Crystal	Symmetry	Theory	V/N [Å3/atom]
Mo2GaC	R3m	PET-OMat-S (machine-learned potential)	13.4